{"formula": "Ag₂Y", "sg": "I4/mmm", "xc": "LAK", "a-axis length [Å]": 3.802, "unit cell dimension c [Å]": 9.551, "lab value": "a = 3.701, c = 9.201 Å (MoSi2 type)"}
{"formula": "Hg₂MgCl₆", "sg": "C2/m", "xc": "r2SCAN+D3(BJ)", "a-axis length [Å]": 16.16, "unit-cell parameter b [Å]": 3.786, "unit cell dimension c [Å]": 7.347, "density [g/cm3]": 4.776, "mean distance to the closest neighbouring atom [Å]": 2.581, "conventional unit-cell parameter β [degrees]": 99.16}
{"formula": "PtHf₁₀Sb₅", "sg": "C2", "xc": "r2SCAN", "a-axis length [Å]": 12.32, "unit-cell parameter b [Å]": 10.99, "unit cell dimension c [Å]": 5.577}
{"formula": "ordered AlAs₀.₅Sb₀.₅", "sg": "R3m", "case": "uniaxial [0001] strain of +3%", "xc": "r2SCAN", "a-axis length [Å]": 4.168, "unit cell dimension c [Å]": 21.21, "density [g/cm3]": 3.912, "mean distance to the closest neighbouring atom [Å]": 2.543, "shortest bond length from Sb to its first coordination sphere [Å]": 2.625, "longest Sb bond length in the first coordination shell [Å]": 2.718}
{"formula": "Ni₃Ce₇", "sg": "P6₃mc", "xc": "AM05", "a-axis length [Å]": 9.305, "unit cell dimension c [Å]": 5.869}
{"formula": "Ca₂LiNSe", "sg": "P4/mmm", "case": "point defect O(N), on 1 of 8 sublattice sites", "xc": "r2SCAN", "a-axis length [Å]": 4.784, "unit cell dimension c [Å]": 4.001, "mean dopant-site bond length (CN = 2) [Å]": 2.018, "volume change per atom [%]": -0.652}
{"formula": "Ti₈C₄N", "sg": "R-3m", "case": "point defect W(Ti) (4-fold site), on 1 of 16 sublattice sites", "xc": "PBEsol", "a-axis length [Å]": 6.043, "unit cell dimension c [Å]": 14.55, "mean dopant-site bond length (CN = 4) [Å]": 2.103, "volume change per atom [%]": -0.557}
{"formula": "AgNCO", "sg": "P2₁/m", "case": "point defect Re(Ag), on 1 of 8 sublattice sites", "xc": "r2SCAN+rVV10", "a-axis length [Å]": 3.254, "unit-cell parameter b [Å]": 6.072, "unit cell dimension c [Å]": 5.825, "mean dopant-site bond length (CN = 2) [Å]": 1.982, "volume change per atom [%]": 2.437}
{"formula": "ordered Sn₀.₅Ge₀.₁₈₇₅Si₀.₃₁₂₅", "sg": "Pm", "case": "point defect Ga(Sn) (site 2 of 8), on 1 of 16 sublattice sites", "xc": "r2SCAN", "a-axis length [Å]": 8.536, "unit-cell parameter b [Å]": 4.184, "unit cell dimension c [Å]": 12.86, "mean dopant-site bond length (CN = 4) [Å]": 2.572, "volume change per atom [%]": -1.579}
{"formula": "Pb₅S₂SeTe₂", "sg": "Imm2", "case": "point defect Br(S) (site 1 of 2), doped with 25% bromine", "xc": "r2SCAN", "a-axis length [Å]": 4.506, "unit-cell parameter b [Å]": 6.328, "unit cell dimension c [Å]": 21.97, "mean dopant-site bond length (CN = 6) [Å]": 3.300, "volume change per atom [%]": 2.740}
{"formula": "SnPbSTe", "sg": "P2₁/m", "xc": "HSE06", "a-axis length [Å]": 7.571, "unit-cell parameter b [Å]": 4.365, "unit cell dimension c [Å]": 7.684, "density [g/cm3]": 6.757, "mean distance to the closest neighbouring atom [Å]": 2.895, "conventional unit-cell parameter β [degrees]": 110.0}
{"formula": "Sn₂Ag₃Ni₃", "sg": "R-3m", "xc": "r2SCAN", "a-axis length [Å]": 4.348, "unit cell dimension c [Å]": 23.47, "density [g/cm3]": 9.554, "mean distance to the closest neighbouring atom [Å]": 2.614, "min. internuclear distance [Å]": 2.511}